DFT results

According to r2SCAN+rVV10 with HSE06 band edges, an interstitial H atom (Hᵢ) in 2H-molybdenum(IV) telluride (No. 194) has a ZPL (h⁺ capture at q = 0) of 1.03 eV and a full width at half maximum of the emission band at 300 K for hole capture at charge 0 of 0.23 eV.
At the r2SCAN with HSE06 band edges level, Se on the As site (Se_As) in beta-LiAsSe₂ shows a zero-phonon line for electron capture in charge state 0 of 0.67 eV, a dFC (electron capture, initial charge state 0) of 0.27 eV, an average phonon energy for electron capture in charge state 0 of 19 meV, a lower bound on the Huang–Rhys factor S for electron capture in charge state 0 of 14.1, a classical ΔEb for nonradiative electron capture at charge 0 of 0.15 eV and an Eem (radiative e⁻ capture, initial charge 0) of 0.41 eV.